DFT results

| Compound | Symmetry | System | Method | Remark | E$_{surf}$ [J/m²] |
|---|---|---|---|---|---|
| Ca$_{5}$Ag$_{2}$Sb(001) slab | I4/mcm, #140 | - | r2SCAN+rVV10 | - | 0.6 |
| YMgAu$_{4}$(001) slab | C2/m, #12 | top layer a half layer of Mg, then Au | DFT (r2SCAN) | - | 1.1 |
| BeGaAsTe | Pmn21 | (120) surface | r2SCAN+rVV10 | - | 0.7 |
| As$_{2}$Te$_{2}$Se(01$\bar{1}$8) slab | R$\bar{3}$m, #166 | top layer Te, then As | r2SCAN+rVV10 | - | 0.3 |
| LiAgAlBS$_{4}$(100) slab | I$\bar{4}$, #82 | - | DFT (r2SCAN) | - | 0.6 |
| Sr$_{2}$P(001) slab | Fd$\bar{3}$m, #227 | d$_{slab}$ = 6.2 Å | DFT (PBEsol) | - | 0.4 |
| Mg$_{3}$TeO$_{6}$(11$\bar{2}$0) slab | R$\bar{3}$, #148 | - | DFT (r2SCAN) | - | 1.3 |
| ZnAl$_{2}$S$_{4}$(100) slab | Fd$\bar{3}$m, #227 | - | DFT (r2SCAN) | may be polar | 0.9 |